{"formula": "YPdCuGe2", "sg": "I-4m2", "xc": "r2SCAN meta-GGA", "interband ε2 (3 eV)": 11, "interband ε2 (5 eV)": 8.6}